Mg2Pt9Ni in P4/mmm by optB86b-vdW → average DOS within approximately ±0.4 eV of the Fermi level 1.006 states/eV per atom
SnSi6C3Ge4 in Cm, -0.75% uniaxial strain along [100] by r2SCAN → average DOS within approximately ±0.4 eV of the Fermi level 0.156 states/eV per atom
HfPt3Pd4 in C2/m by HSE12 → average DOS within approximately ±0.4 eV of the Fermi level 0.455 states/eV per atom
Hf4GaGeC2 in P-6m2, F_C center, 1 in 8 by r2SCAN → average DOS within approximately ±0.4 eV of the Fermi level 0.331 states/eV per atom
BeZnPb2SbPAs2 in P1 by r²SCAN+SOC → average DOS within approximately ±0.4 eV of the Fermi level 0.099 states/eV per atom
Ru4Zr3Ge in Im-3m by HSEsol → average DOS within approximately ±0.4 eV of the Fermi level 0.120 states/eV per atom, Hill shear modulus 113.4 GPa, polycrystalline Young's modulus (Hill) 291.1 GPa, highest zone-center phonon frequency of the computed cell 270.2 cm-1, energy of mixing ΔE_mix (reference states: RuGe and RuZr, both in space group Pm-3m) -73.17 meV/atom, polycrystalline Poisson's ratio ν (Hill average) 0.284
Hf2Te in C2/m, +3% biaxial strain in the (001) plane, other dimensions held by HSEsol → average DOS within approximately ±0.4 eV of the Fermi level 0.497 states/eV per atom
Y2TiIrSi2 in P-4m2 by r2SCAN → average DOS within approximately ±0.4 eV of the Fermi level 0.557 states/eV per atom, spin polarization ratio near the Fermi energy 13.29 %, highest spin moment of any atom 0.365 Bohr magnetons
Sr2Au6Ge3 in P31m, neutral V_Au center (3-fold site), 33-atom cell by OFR2 → average DOS within approximately ±0.4 eV of the Fermi level 0.409 states/eV per atom
Ge3Pb5 in Fmm2 by OFR2 → average DOS within approximately ±0.4 eV of the Fermi level 0.274 states/eV per atom
Ba2IrCuO6 in I4/m by r2SCAN (remark: not the ground state) → average DOS within approximately ±0.4 eV of the Fermi level 0.314 states/eV per atom, spin polarization ratio near the Fermi energy 50.59 %, highest spin moment of any atom 1.291 Bohr magnetons
PdCuZn2 in Pmmn by AM05 → average DOS within approximately ±0.4 eV of the Fermi level 0.298 states/eV per atom
Cr2NiCu in P4/mmm by r2SCAN → average DOS within approximately ±0.4 eV of the Fermi level 1.037 states/eV per atom, highest spin moment of any atom 2.761 Bohr magnetons, orbital magnetic moment of the most magnetic element -0.006 Bohr magnetons
Ga6N2P3As in P3m1, +3% biaxial strain in the (0001) plane, other dimensions held by r2SCAN → average DOS within approximately ±0.4 eV of the Fermi level 0.049 states/eV per atom, strain-induced change in total energy 21.59 meV/atom, ⟨σ∥⟩ (tension positive) 6.139 GPa
Mg3CuZn2CdSi2 in Amm2 by rSCAN → average DOS within approximately ±0.4 eV of the Fermi level 0.296 states/eV per atom
La3CuAl3Si2 in P31m, Sb_Si center, 1 in 6 by PBEsol → average DOS within approximately ±0.4 eV of the Fermi level 0.451 states/eV per atom
Pd9GaSn2 in I4mm by N12 → average DOS within approximately ±0.4 eV of the Fermi level 0.398 states/eV per atom
CuAu-I-type MnNi by r2SCAN → average DOS within approximately ±0.4 eV of the Fermi level 0.666 states/eV per atom, highest zone-center phonon frequency of the computed cell 273.1 cm-1, highest spin moment of any atom 3.740 Bohr magnetons
Ta2Sn3Te10 in P-3m1, +3% biaxial strain in the (0001) plane by r²SCAN+D3(BJ) → average DOS within approximately ±0.4 eV of the Fermi level 0.505 states/eV per atom, strain-induced change in total energy 15.20 meV/atom, ⟨σ∥⟩ (tension positive) 2.568 GPa
Ta8Pt in I4/mmm, neutral H_i center, 27-atom cell by r2SCAN → average DOS within approximately ±0.4 eV of the Fermi level 0.717 states/eV per atom
Sc2Rh4CuPtB2 in I4/mmm by LDA → average DOS within approximately ±0.4 eV of the Fermi level 0.373 states/eV per atom
V4AgGaC2 in P-6m2, N substituting for C, 1 in 8 by r2SCAN → average DOS within approximately ±0.4 eV of the Fermi level 0.592 states/eV per atom
Sr2CaMgCu4As4 in C2/m, on the lattice of Sr2CaMgCu4P4 by PBEsol → average DOS within approximately ±0.4 eV of the Fermi level 0.155 states/eV per atom
Ba2Mg6In in C2/m, La_Ba center, 1 in 8 by HSE06 → average DOS within approximately ±0.4 eV of the Fermi level 0.516 states/eV per atom